DFT results

| compound | space group | case | theory | remark | result |
|---|---|---|---|---|---|
| MoReS₃Se | P2/m, #10 | sheet, number of layers: 3 | rev-vdW-DF2 | - | density of electronic states g(E) within roughly 0.2 eV on either side of the Fermi level 0.506 states/eV per atom |
| Co₂Fe₇ | P-3m1, #164 | - | PBEsol+DMFT at 600 K with a fixed double counting, paramagnetic | - | charge gap of the paramagnetic DMFT solution 0.0 eV; largest single-axis instantaneous local moment from dynamical mean-field theory 2.52 μ_B; DMFT persistent local moment 2.12 μ_B |
| STe₅Ti₃ | P3m1, #156 | same cell size and shape as Hf₃STe₅ | LDA | - | calculated band-gap energy 0.00 eV |
| Ba₂FeO₆Pb | Fm-3m, #225 | at 12 gigapascals | LDA | not the ground state | density of electronic states g(E) within roughly 0.2 eV on either side of the Fermi level 0.405 states/eV per atom; electron spin polarization in an energy window around EF -76.77 %; largest on-site spin moment 2.540 μ_B |
| Au₄In₇Mg₃ | C2/m, #12 | - | r2SCAN | - | density of states at the Fermi level 0.34 per eV per atom |
| Mn₄NiPd₅ | C2/m, #12 | - | r2SCAN | - | Mn 3d partial density of states at the Fermi level per eV per Mn atom 0.17; Ni 3d partial density of states at the Fermi level per eV per Ni atom 0.78; Pd 4d partial density of states at the Fermi level per eV per Pd atom 0.20 |
| CuLaMg₂ | Cmcm, #63 | - | r2SCAN | - | magnitude of the Mg quadrupole coupling constant 2.70 MHz; maximum magnesium nuclear quadrupole resonance (NQR) frequency 0.738 MHz; principal component of the electric field gradient at the copper site 6.54 ×10²¹ V/m²; copper electric field gradient (EFG) asymmetry parameter 0.01; magnitude of the Cu quadrupole coupling constant 34.8 MHz; maximum copper nuclear quadrupole resonance (NQR) frequency 17.4 MHz |
| As₂CaZn₂ | P-3m1, #164 | holes | HSE06 + spin-orbit coupling | - | S at carrier concentration 1e+18 cm⁻³ and T = 600 K 493 uV/K; S at carrier concentration 1e+19 cm⁻³ and T = 600 K 301 uV/K; S at carrier concentration 1e+20 cm⁻³ and T = 600 K 139 uV/K |
| La6GaAl | I4/mmm | - | r2SCAN | - | volume 33.0 Å³/atom |
| AgAl₂Zn₆ | C2/m, #12 | - | r2SCAN | - | Zn–Zn nearest-neighbor distance 2.52 angstrom; minimum zinc–aluminum bond distance d_min 2.61 angstrom; minimum silver–zinc bond distance d_min 2.64 angstrom |
| CoZn₂Zr₃ | P4/mmm, #123 | - | r2SCAN | not the ground state; doubtful | formation energy -0.25 eV/atom |
| CsLiNaP | R3m, #160 | - | r2SCAN+rVV10 | - | effective hole mass parallel to the ab plane 0.87 m0; hole effective mass along the c axis 20 m0 |
| Ca₂NiO₆Pa | C2/m, #12 | - | r2SCAN+U | - | electron effective mass 5.20 m0 |
| Br₃ClMgRb₂ | Immm, #71 | - | r2SCAN+rVV10 | - | minimum magnesium–chlorine bond distance d_min 2.49 angstrom; minimum magnesium–bromine bond distance d_min 2.63 angstrom; minimum rubidium–bromine bond distance d_min 3.39 angstrom |
| Bi₂NiS₄ | C2/m, #12 | - | r2SCAN+rVV10 | - | volume 22.2 Å³/atom |
| CoTaZr | Fddd, #70 | - | r2SCAN | - | principal component of the electric field gradient at the zirconium site -12.4 ×10²¹ V/m²; zirconium electric field gradient (EFG) asymmetry parameter 0.73; magnitude of the Zr quadrupole coupling constant 52.8 MHz; maximum zirconium nuclear quadrupole resonance (NQR) frequency 14.6 MHz; principal component of the electric field gradient at the tantalum site 10.1 ×10²¹ V/m²; tantalum electric field gradient (EFG) asymmetry parameter 0.79 |
| C14 HfFe2 | P63/mmc | (10-11) surface, ending in Hf over 2 Fe | r2SCAN | - | workfunction 3.86 eV |
| AsNaO₄Zn | I-4, #82 | -2% axial strain in the [100] direction | r2SCAN | - | εs 6.3 |
| AgCdGaTe3 | Cm | - | r2SCAN + spin-orbit coupling | The undoped crystal's own electrons and holes change the coefficient by 10 μV/K or more up to 10¹⁹ per cm³ at 600 K and up to 10¹⁹ at 900 K, and the second set's often at heavier doping and lower temperature too. Those values, of which some even have their sign reversed, hang on the gap, and on giving electrons and holes the same relaxation time. r2SCAN usually makes a gap too narrow. HSE06 gives these bands a gap of 0.61 eV | σ/τ (no doping, third principal direction, T = 300 K) 0.0064 ×10¹⁸ per Ω m s; σ/τ (no doping, third principal direction, T = 600 K) 0.16 ×10¹⁸ per Ω m s; σ/τ (no doping, third principal direction, T = 900 K) 0.50 ×10¹⁸ per Ω m s |
| parawollastonite (CaO₃Si) | P2₁/c, #14 | (10-2) surface plane, terminated by O (out of Ca₂O), with 2 Ca (out of Ca₂O) and O beneath | r2SCAN | - | surface energy 0.91 J/m² |
| (H₃O)₈NiSn₃Cl₂₄·32H₂O | P-1, #2 | - | r2SCAN+rVV10 | - | volume 10.9 Å³/atom |
| GeHg₂Se₄ | I-4, #82 | - | r2SCAN and r2SCAN+rVV10 | - | optical dielectric constant 9.42; ε_ionic 7.77; index of refraction 3.07; refractive index anisotropy (Δn) 0.113; below-gap reflectance 0.259; electronic polarizability αe 32.5 Å³ per formula unit |
| PdSnY₂ | P2₁/m, #11 | - | r2SCAN | - | 46 component of the elastic stiffness tensor in Voigt notation -1.3 GPa |
| As₂Ni₅Sn | Immm, #71 | - | r2SCAN | - | 11 component of the elastic stiffness tensor in Voigt notation 218 GPa; 12 component of the elastic stiffness tensor in Voigt notation 130 GPa; 13 component of the elastic stiffness tensor in Voigt notation 127 GPa; 22 component of the elastic stiffness tensor in Voigt notation 223 GPa; 23 component of the elastic stiffness tensor in Voigt notation 126 GPa; 33 component of the elastic stiffness tensor in Voigt notation 253 GPa |